First-principles data

crystal & symmetry & theory & result \\
\hline
monoclinic Ce4MnBr5 & C2/m & r2SCAN+rVV10 & maximum spin moment within an atomic sphere 2.30 μ_B \\
BaNiFeF7 & Cc & r2SCAN+U & maximum spin moment within an atomic sphere 4.02 μ_B; relative energy of the lowest-lying non-altermagnetic spin structure (lowest altermagnet taken as zero) -0.9 meV per magnetic atom \\
CrIn$_{2}$F$_{6}$ & P$\bar{1}$, No. 2 & r2SCAN+U & maximum spin moment within an atomic sphere 3.11 μ_B \\
Pu$_{3}$UTl$_{3}$Te$_{8}$ & R$\bar{3}$m, No. 166 & r2SCAN+rVV10 & maximum spin moment within an atomic sphere 4.97 μ_B \\